First-principles data

Within DFT-r2SCAN, Ga4Se3STe2 (space group Cm) is found to have a conventional cell volume (20 atoms) of 566.1 Å³.
Within Stillinger-Weber (force field), ZnHgSe2 (space group P3m1) is found to have a conventional cell volume of 202.3 Å³, a number of atoms in the cell of 8 and a volume per atom of 25.28 Å³.